{"formula": "Be8NiSi7As12P4", "sg": "#1", "xc": "r²SCAN", "unit cell volume [Å³]": 583.4, "number of atoms in the cell": 32, "volume per atom [Å³]": 18.23}
{"formula": "KS2AtO8", "sg": "#12", "xc": "r²SCAN", "unit cell volume (Z = 2) [Å³]": 398.6}
{"formula": "NiAs-type SbNi", "xc": "SevenNet-l3i5 (machine-learned potential)", "unit cell volume [Å³]": 70.06, "number of atoms in the cell": 4}
{"formula": "Nb3LaSrLiO9", "sg": "#156", "xc": "GGA-PBE", "unit cell volume (Z = 1) [Å³]": 197.5}
{"formula": "AgZn2O(BO3)", "sg": "P21/c", "xc": "r2SCAN+rVV10", "unit cell volume [Å³]": 434.9, "number of atoms in the cell": 32}
{"formula": "Lu3S4", "sg": "#12", "xc": "r²SCAN", "unit cell volume (14 atoms) [Å³]": 313.6}
{"formula": "corundum-type Nb2Co4O9", "xc": "GGA-PBE", "unit cell volume [Å³]": 324.3, "number of formula units Z": 2}
{"formula": "Hf2LaKO6", "sg": "#38", "xc": "r²SCAN", "unit cell volume (Z = 2) [Å³]": 274.7}